Crystal; Space group; System; Theory; Result
GdScO3; R-3; at 300 K; r²SCAN; "cubic force at classical thermal amplitudes (% of harmonic) 14; percentage contribution of four-phonon processes to the scattering of heat-carrying phonons 4; wave-like tunneling share of κL in percent 5"
CeUCu2As2O2; P4mm; -; r²SCAN; enthalpy of formation -1.88 eV per atom